Simulation summary

| Formula | Symmetry | System | Theory | Remark | Result | measured |
|---|---|---|---|---|---|---|
| CoInTiS3 | P2_1/m | - | DFT-HSE06 | - | theoretical Eg^dir 1.18 eV | - |
| VRuP | P2_1/m | - | DFT-r2SCAN | - | DOS at the Fermi level 0.43 per eV per atom | - |
| YCu2Sb2O4Se2 | I4/mmm | - | r2SCAN+rVV10 | - | L* value 59; a* -2; colour coordinate b* 3; CIELAB chroma C* 4 | - |
| LiH4F5 | I4/m | - | r2SCAN+rVV10 | - | elastic shear modulus 15 GPa; Young's modulus E 38 GPa | - |
| amorphous In28.1Si9.9O62 | - | - | r2SCAN with HSE06's shift | a learned potential made the glass | optical constant n at 633 nm 1.946 | - |
| L12 AgCu3 | Pm-3m | on the lattice of PdCu3 | DFT-r2SCAN | doubtful: the k-mesh, or the interpolation on it, may be too coarse | D(E) averaged from about 0.2 eV below to about 0.2 eV above EF 0.315 states/eV per atom; mean Fermi speed 9.387 10⁵ m/s | - |
| Ac3NiGa2O9 | P-3m1 | - | r2SCAN+U | - | DOS at the Fermi level (SOC included) 0.08 per eV per atom | - |
| HfP2 | Pnma | - | DFT-r2SCAN | - | stiffness matrix element C11 241 GPa; stiffness matrix element C12 75.2 GPa; stiffness matrix element C13 74.3 GPa; stiffness matrix element C22 247 GPa; stiffness matrix element C23 72.8 GPa; stiffness matrix element C33 302 GPa | - |
| BaFeF4 | Cmc2_1 | - | DFT-r2SCAN | - | spin contribution to the Fe magnetic moment 3.36 Bohr magnetons | ordered moment = 4.2 μB (for Fe) |
| EuYGe2O7 | C2 | - | DFT-r2SCAN | - | electron occupation of the 4s subshell per germanium atom 0.5; barycentre of the filled part of the Ge 4s band referenced to the valence band edge Ev -6.98 eV; electron occupation of the 4p subshell per germanium atom 1.0; barycentre of the filled part of the Ge 4p band referenced to the valence band edge Ev -3.91 eV; electron occupation of the 2p subshell per oxygen atom 5.0; barycentre of the filled part of the O 2p band referenced to the valence band edge Ev -2.15 eV | - |
| UCuSn | P63/mmc | - | DFT-r2SCAN | - | plasma energy ħω_p 1.40 eV; root mean square (RMS) electron velocity on the Fermi surface 2.18 ×10⁵ m/s; λ × ρ0 63.6 ×10⁻¹⁶ Ω m²; lowest plasma frequency ωp 1.09 eV; largest intraband plasma frequency 1.53 eV; resistivity–mean free path product along the best axis 56.8 ×10⁻¹⁶ Ω m² | - |
| P4/nmm PrOI(001) on R-3c Al2O3(0001) | - | - | r2SCAN+rVV10 | - | work of separation 0.362 J/m2; shortest distance across the interface 2.89 Å; interface dipole -0.845 eV | - |
| CaNbNO2 | P4mm | - | DFT-HSE06 | - | theoretical band gap 3.35 eV | CaNbNO2 (perovskite, Pnma): band gap = 2.0 eV |
| K2TlHgBr5 | Cmc21 | - | r2SCAN+rVV10 | - | energy above the convex hull 79 meV per atom; crystal binding energy relative to isolated atoms 2.58 eV/atom; calculated density 4.72 g/cc; heat of formation with spin-orbit effects included -1.189 eV/atom | - |
| BeInAl2SiN5 | P2_1 | (2 0 -1) slab | DFT-r2SCAN | - | surface energy per unit area 1.94 J/m2 | - |
| BeB2C2 | Pmmn | neutral C vacancy (site 2 of 3), pure-element reservoirs, 40-atom supercell | r2SCAN+rVV10 | - | formation energy E_f 4.92 eV | - |